cubic CuPd₃ (space group Pm-3m) by PBE (remark: doubtful: it includes the strain energy of another functional's geometry) -> alloy formation energy referenced to the Fm-3m phases of palladium and copper -70.67 meV per atom